compound  space group  functional  average volume per atom [Å3/atom]
Sr<sub>4</sub>Be<sub>4</sub>Si<sub>19</sub>  I-43m  r²SCAN  19